DFT results

| Crystal | Space group | Theory | Result |
|---|---|---|---|
| Cu3Pt3NiSn | Amm2 | DFT (PBEsol) | cell volume V 220.2 Å³; number of formula units Z 2; volume per atom 13.76 Å³ |
| Ni4InSb12 | Im-3 | DFT (r2SCAN) | cell volume V 793.6 Å³; number of formula units Z 2 |
| HfNb3Se5O3 | Pmm2 | DFT (PBEsol) | volume of the unit cell (12 atoms) 232.3 Å³; volume per atom 19.36 Å³ |
| Mg4CuGa | I422 | DFT-LDA | unit cell volume 217.0 Å³; number of atoms in the cell 12 |
| Sr2PdAuIn4 | Amm2 | DFT (r2SCAN) | conventional cell volume (16 atoms) 403.8 Å³ |
| TlInO2F2 | Fdd2 | DFT (r2SCAN) | cell volume V 640.3 Å³; number of atoms in the cell 48 |
| GaAl5N3As3 | P3m1 | DFT (r2SCAN) | unit-cell volume 191.1 Å³; number of formula units Z 1 |
| BeF2 | I-42d | DFT (r2SCAN) | volume of the conventional unit cell (Z = 4) 150.0 Å³ |
| CsCo2F7 | Cmmm | PBE+U | volume of the conventional unit cell 345.2 Å³; number of formula units Z 2; volume per atom 17.26 Å³ |
| Cs2RbInF6 | Fm-3m | DFT (PBEsol) | volume of the unit cell 839.6 Å³; number of atoms in the cell 40 |
| NaOH | P4/nmm | PET-OMAD-S+D3(BJ) (machine-learned potential) | conventional cell volume (6 atoms) 57.09 Å³; volume per atom 9.515 Å³ |
| wurtzite AlN | P63mc | BLYP | unit cell volume 43.81 Å³; number of formula units Z 2 |
| BaWN3 | C2/m | DFT (PBEsol) | unit-cell volume 331.3 Å³; number of formula units Z 4; volume per atom 16.57 Å³ |
| ZnMo2O5 | P-1 | DFT (r2SCAN) | conventional cell volume 181.9 Å³; number of formula units Z 2 |
| Re2O5(SO4)2 | Pbcm | r2SCAN+rVV10 | cell volume V (68 atoms) 852.0 Å³ |
| Al2SiSe | I-42d | DFT (r2SCAN) | unit cell volume 374.9 Å³; number of atoms in the cell 16 |